DFT results

monoclinic Sc$_2$Bi$_4$O$_9$ in C2/m, monoclinic was studied in MACE-MPA-0 (machine-learned potential), where its unit-cell volume equals 502.5 Å³ and its number of atoms in the cell equals 30.
Within r2SCAN, cubic KFeCr$_4$Se$_8$ in F$\bar{4}$3m, cubic is found to have a unit-cell volume of 1298 Å³, a number of atoms in the cell of 56 and a volume per atom of 23.18 Å³.
Within r²SCAN+rVV10, tetragonal Cs$_2$PtI$_4$ in P4/mmm, tetragonal is found to have a unit-cell volume of 342.8 Å³ and a number of atoms in the cell of 7.
AgInSe2 in Fdd2 was studied in PBEsol, where its unit-cell volume equals 874.3 Å³, its number of formula units Z equals 8 and its volume per atom equals 27.32 Å³.
Within PET-OMAD-S (machine-learned potential), KRbTeSe in P3m1 is found to have a unit-cell volume (4 atoms) of 155.7 Å³ and a volume per atom of 38.93 Å³.
tetragonal CoIr$_5$Si$_3$ in I$\bar{4}$m2, tetragonal was studied in HSE06 (remark: doubtful), where its unit-cell volume (18 atoms) equals 260.4 Å³.
NaNiP in P4/nmm was studied in r²SCAN+rVV10, where its unit-cell volume (Z = 2) equals 95.88 Å³.
rhombohedral HgPtO$_2$ in R$\bar{3}$m, rhombohedral was studied in r2SCAN, where its unit-cell volume (hexagonal axes) equals 196.9 Å³, its number of formula units Z equals 3 and its volume per atom equals 16.41 Å³.